MoS2 (P63/mmc), carriers: holes by a thermal average over PBEsol's bands (fitted to HSE06's) => HSE06 hole conductivity mass m*_cond 0.633 mₑ